First-principles data

Li$_3$P (Fm$\bar{3}$m) by rSCAN => unit cell volume 210.3 Å³, number of formula units Z 4
CaFe8In4V2O24 (C2) by r2SCAN+U => unit cell volume (Z = 2) 982.0 Å³
Cm$_2$Zr$_3$O$_9$ (P1) by r2SCAN => unit cell volume (14 atoms) 182.1 Å³, volume per atom 13.01 Å³
CTe2 (Pa-3) by r2SCAN+D3(BJ) (remark: doubtful: two programs disagree under rev-vdW-DF2) => unit cell volume 432.1 Å³, number of atoms in the cell 12, volume per atom 36.01 Å³
NbO$_6$Pb$_2$Zr (P4/m) by MACE-MPA-0 (machine-learned potential) => unit cell volume (Z = 1) 142.4 Å³
Rb3FeCl5 (I422) by r2SCAN+U+rVV10 => unit cell volume (36 atoms) 1065 Å³, volume per atom 29.58 Å³
Fe$_2$MnNi (P4/mmm) by r2SCAN => unit cell volume 49.12 Å³, number of atoms in the cell 4
orthorhombic LaLuO$_3$ by PET-MAD-S 1.6 (machine-learned potential) => unit cell volume (20 atoms) 288.8 Å³
AuCa$_4$Pd (P4/mmm) by r2SCAN => unit cell volume (Z = 1) 179.5 Å³, volume per atom 29.92 Å³
V2Pd (Fmmm) by r2SCAN => unit cell volume 164.9 Å³, number of atoms in the cell 12, volume per atom 13.74 Å³
PdVW (P4/nmm) by HSE06 => unit cell volume 87.46 Å³, number of atoms in the cell 6
AsIn$_3$PSb (P3m1) by r2SCAN => unit cell volume 178.3 Å³, number of atoms in the cell 6, volume per atom 29.72 Å³
Cu$_4$La$_{13}$Mg$_4$Sm$_3$ (R3m) by r2SCAN => unit cell volume (hexagonal axes) 2240 Å³, number of atoms in the cell 72, volume per atom 31.11 Å³
WSiC2 (R3m) by r2SCAN => unit cell volume (hexagonal axes) 139.4 Å³, number of formula units Z 3, volume per atom 11.62 Å³
B$_{16}$LaLu$_2$Y (Pm) by MACE-MPA-0 (machine-learned potential) => unit cell volume 204.3 Å³, number of formula units Z 1
Ce2O3 (P-3m1) by r2SCAN+U => unit cell volume 79.30 Å³, number of formula units Z 1
WOsSi (F-43m) by r2SCAN => unit cell volume (12 atoms) 199.1 Å³, volume per atom 16.59 Å³
B1 CaS by PBE => unit cell volume 187.0 Å³, number of atoms in the cell 8
BeTe$_4$Zn$_3$ (I$\bar{4}$2m) by r2SCAN+D3(BJ) => unit cell volume (16 atoms) 423.5 Å³
B$_4$F$_2$O$_5$ (P1) by r2SCAN+rVV10 => unit cell volume (11 atoms) 125.2 Å³
Si$_2$Sn (P6/mmm) by PET-OMAD-S (machine-learned potential) (remark: doubtful: it relaxed to a cell whose proportions differ from the given one's by over 8%) => unit cell volume (3 atoms) 58.36 Å³
MgO$_4$Zn$_3$ (Amm2) by rigid-ion Morse (force field) => unit cell volume 196.1 Å³, number of formula units Z 2, volume per atom 12.26 Å³
Sn3GeC4 (P-43m) by PBEsol => unit cell volume (8 atoms) 118.8 Å³, volume per atom 14.86 Å³
TaCoCuAl (P4mm) by PBE => unit cell volume (4 atoms) 54.15 Å³, volume per atom 13.54 Å³